{"compound": "C9H12Br2CuN4O3", "space_group": "P-1", "method": "r2SCAN+rVV10", "3d orbital population per Cu atom (occupied states)": 9.3, "normalized first moment of the occupied Cu 3d projected density of states about the VBM [eV]": -2.53, "2p orbital population per C atom (occupied states)": 2.5, "normalized first moment of the occupied C 2p projected density of states about the VBM [eV]": -5.81, "2p orbital population per O atom (occupied states)": 4.7, "normalized first moment of the occupied O 2p projected density of states about the VBM [eV]": -4.49}
{"compound": "CaNiF4", "space_group": "C2/c", "method": "r2SCAN+U", "3d orbital population per Ni atom (occupied states)": 8.1, "normalized first moment of the occupied Ni 3d projected density of states about the VBM [eV]": -1.49, "2p orbital population per F atom (occupied states)": 5.8, "normalized first moment of the occupied F 2p projected density of states about the VBM [eV]": -2.72}
{"compound": "Ta3Si", "space_group": "P42/n", "method": "r2SCAN", "5d orbital population per Ta atom (occupied states)": 4.1, "centre of gravity of the occupied Ta 5d states with respect to the Fermi energy [eV]": -2.24, "3p orbital population per Si atom (occupied states)": 3.0, "centre of gravity of the occupied Si 3p states with respect to the Fermi energy [eV]": -3.87}
{"compound": "zinc monoantimonide", "space_group": "Imm2", "method": "r2SCAN+rVV10", "3d orbital population per Zn atom (occupied states)": 10, "centre of gravity of the occupied Zn 3d states with respect to the Fermi energy [eV]": -7.31, "5s orbital population per Sb atom (occupied states)": 1.8, "centre of gravity of the occupied Sb 5s states with respect to the Fermi energy [eV]": -9.24, "5p orbital population per Sb atom (occupied states)": 4.0, "centre of gravity of the occupied Sb 5p states with respect to the Fermi energy [eV]": -2.63}
{"compound": "LaNi4As2", "space_group": "R-3m", "method": "r2SCAN", "4s orbital population per As atom (occupied states)": 1.5, "centre of gravity of the occupied As 4s states with respect to the Fermi energy [eV]": -12.23, "4p orbital population per As atom (occupied states)": 3.8, "centre of gravity of the occupied As 4p states with respect to the Fermi energy [eV]": -4.56}
{"compound": "Ac2O2(CN2)", "space_group": "P-3m1", "method": "r2SCAN", "6d orbital population per Ac atom (occupied states)": 1.1, "normalized first moment of the occupied Ac 6d projected density of states about the VBM [eV]": -2.18, "5f orbital population per Ac atom (occupied states)": 0.4, "normalized first moment of the occupied Ac 5f projected density of states about the VBM [eV]": -1.64, "2p orbital population per C atom (occupied states)": 1.9, "normalized first moment of the occupied C 2p projected density of states about the VBM [eV]": -4.38}
{"compound": "Zr3Pd2PtZn3", "space_group": "P-62m", "method": "r2SCAN", "3d orbital population per Zn atom (occupied states)": 9.9, "centre of gravity of the occupied Zn 3d states with respect to the Fermi energy [eV]": -7.25}
{"compound": "RbBi(SeO4)2", "space_group": "P-3", "method": "r2SCAN", "4p orbital population per Se atom (occupied states)": 1.4, "normalized first moment of the occupied Se 4p projected density of states about the VBM [eV]": -5.44, "2p orbital population per O atom (occupied states)": 4.9, "normalized first moment of the occupied O 2p projected density of states about the VBM [eV]": -2.42}
{"compound": "LaFeCoGe2", "space_group": "I-4m2", "method": "r2SCAN", "3d orbital population per Co atom (occupied states)": 7.8, "centre of gravity of the occupied Co 3d states with respect to the Fermi energy [eV]": -2.18, "4s orbital population per Ge atom (occupied states)": 1.4, "centre of gravity of the occupied Ge 4s states with respect to the Fermi energy [eV]": -9.08, "4p orbital population per Ge atom (occupied states)": 3.1, "centre of gravity of the occupied Ge 4p states with respect to the Fermi energy [eV]": -3.11}
{"compound": "Cs4Au2Cl", "space_group": "Fdd2", "method": "r2SCAN", "5p orbital population per Cs atom (occupied states)": 6.0, "centre of gravity of the occupied Cs 5p states with respect to the Fermi energy [eV]": -10.78, "5d orbital population per Au atom (occupied states)": 10, "centre of gravity of the occupied Au 5d states with respect to the Fermi energy [eV]": -4.27, "3p orbital population per Cl atom (occupied states)": 5.8, "centre of gravity of the occupied Cl 3p states with respect to the Fermi energy [eV]": -4.93}
{"compound": "CaPdF6", "space_group": "R-3", "method": "r2SCAN", "4d orbital population per Pd atom (occupied states)": 7.5, "normalized first moment of the occupied Pd 4d projected density of states about the VBM [eV]": -3.24, "2p orbital population per F atom (occupied states)": 5.6, "normalized first moment of the occupied F 2p projected density of states about the VBM [eV]": -2.48}
{"compound": "Sc2ZnGa5", "space_group": "Pbam", "method": "r2SCAN", "3d orbital population per Sc atom (occupied states)": 2.2, "centre of gravity of the occupied Sc 3d states with respect to the Fermi energy [eV]": -2.18, "3d orbital population per Zn atom (occupied states)": 9.9, "centre of gravity of the occupied Zn 3d states with respect to the Fermi energy [eV]": -7.76, "4s orbital population per Ga atom (occupied states)": 1.1, "centre of gravity of the occupied Ga 4s states with respect to the Fermi energy [eV]": -6.54}